| Crystal | Theory | Remark | Mass density ρm [g/cm^3] |
|---|---|---|---|
| non-crystalline As0.42Te0.35Ge0.23 | r2SCAN+rVV10 | a learned potential made the glass | 5.16 |